Computed values

compound; space group; theory; result
Cs2Ho2HfTe6; C2/m, #12; r²SCAN+rVV10 shifted to the HSE06 gap; "long-wavelength limit of the optical refractive index n_∞ 2.60; electronic contribution to the dielectric constant 6.78; refractive index n (λ = 589 nm) 3.23; long-wavelength birefringence 0.270; birefringence Δn at 589 nm 0.812; optical absorption edge at 1 μm⁻¹ (direct transitions only) 2.16 eV"
P3121 GeO2(10-10)/Pbam Ca2SnO4(010); -; r²SCAN+rVV10; shortest nearest-neighbor distance across the interface 1.77 angstrom